r2SCAN run on orthorhombic perovskite NaMgH3 finished: electron DOS effective mass = 0.52 m_e, effective conduction band density of states (300 K) = 9.5e+18 cm^-3, CB1–CB2 separation = 0.00 eV, valence-band hole effective mass = 1.3 m_e, density-of-states mass m_d* for holes = 1.4 m_e, effective density of states in the valence band at 300 K = 4e+19 cm^-3
r2SCAN+U run on tetragonal Np1 O12 Rb4 U3 (I4/mmm) finished: electron DOS effective mass = 14 m_e, effective conduction band density of states (300 K) = 1.3e+21 cm^-3, gap to the next-higher conduction band in the same spin channel = 0.15 eV, density-of-states mass m_d* for holes = 18 m_e, effective density of states in the valence band at 300 K = 1.9e+21 cm^-3, splitting between the top valence band and the next same-spin band = 0.39 eV
r2SCAN run on Ba3Al2(HPO3)6 (R-3) finished: electron DOS effective mass = 1.3 m_e, effective conduction band density of states (300 K) = 3.6e+19 cm^-3, CB1–CB2 separation = 0.74 eV, valence-band hole effective mass = 5.6 m_e, density-of-states mass m_d* for holes = 4.4 m_e, effective density of states in the valence band at 300 K = 2.3e+20 cm^-3
r2SCAN+U run on rhombohedral C2 Cs1 Fe1 O6 (R-3) finished: electron DOS effective mass = 13 m_e, effective conduction band density of states (300 K) = 1.2e+21 cm^-3, gap to the next-higher conduction band in the same spin channel = 0.04 eV, valence-band hole effective mass = 5.2 m_e, density-of-states mass m_d* for holes = 7.2 m_e, effective density of states in the valence band at 300 K = 4.8e+20 cm^-3
r2SCAN run on monoclinic Cu1 F8 Hg1 Li2 (C2/m) finished: electron DOS effective mass = 14 m_e, effective conduction band density of states (300 K) = 1.3e+21 cm^-3, gap to the next-higher conduction band in the same spin channel = 0.04 eV, valence-band hole effective mass = 2.2 m_e, density-of-states mass m_d* for holes = 4.9 m_e, effective density of states in the valence band at 300 K = 2.7e+20 cm^-3
r2SCAN+U run on monoclinic Cr1 F7 Y1 (P21/c) finished: electron DOS effective mass = 16 m_e, effective conduction band density of states (300 K) = 1.7e+21 cm^-3, gap to the next-higher conduction band in the same spin channel = 0.00 eV, energy separation to the opposite-spin conduction band minimum = 1.51 eV, valence-band hole effective mass = 17 m_e, density-of-states mass m_d* for holes = 11 m_e
r2SCAN run on orthorhombic Hf1 O5 S1 (Pnma) finished: electron DOS effective mass = 1.7 m_e, effective conduction band density of states (300 K) = 5.7e+19 cm^-3, CB1–CB2 separation = 0.00 eV, valence-band hole effective mass = 1.8 m_e, density-of-states mass m_d* for holes = 7.8 m_e, effective density of states in the valence band at 300 K = 5.5e+20 cm^-3
r2SCAN run on triclinic Ge2 Na4 S5 (P-1) finished: electron DOS effective mass = 1.2 m_e, effective conduction band density of states (300 K) = 3.3e+19 cm^-3, CB1–CB2 separation = 0.53 eV, valence-band hole effective mass = 2.7 m_e, density-of-states mass m_d* for holes = 5.0 m_e, effective density of states in the valence band at 300 K = 2.8e+20 cm^-3
r2SCAN+rVV10 run on triclinic C8H6BrIN2O3 (P-1) finished: electron DOS effective mass = 4.1 m_e, effective conduction band density of states (300 K) = 2.1e+20 cm^-3, CB1–CB2 separation = 0.08 eV, valence-band hole effective mass = 4.9 m_e, density-of-states mass m_d* for holes = 3.4 m_e, effective density of states in the valence band at 300 K = 1.6e+20 cm^-3
r2SCAN+rVV10 run on C9H13NO3S2 (Pmn21) finished: electron DOS effective mass = 2.9 m_e, effective conduction band density of states (300 K) = 1.2e+20 cm^-3, CB1–CB2 separation = 0.05 eV, valence-band hole effective mass = 13 m_e, density-of-states mass m_d* for holes = 9.5 m_e, effective density of states in the valence band at 300 K = 7.3e+20 cm^-3
r2SCAN run on K4AtO5 (I4) finished: electron DOS effective mass = 6.4 m_e, effective conduction band density of states (300 K) = 4e+20 cm^-3, gap to the next-higher conduction band in the same spin channel = 2.23 eV, valence-band hole effective mass = 17 m_e, density-of-states mass m_d* for holes = 18 m_e, effective density of states in the valence band at 300 K = 1.9e+21 cm^-3
r2SCAN+rVV10 run on triclinic Ag2 Br8 Nb1 Rb1 (P-1) finished: electron DOS effective mass = 0.88 m_e, effective conduction band density of states (300 K) = 2.1e+19 cm^-3, CB1–CB2 separation = 0.24 eV, valence-band hole effective mass = 1.2 m_e, density-of-states mass m_d* for holes = 1.7 m_e, effective density of states in the valence band at 300 K = 5.4e+19 cm^-3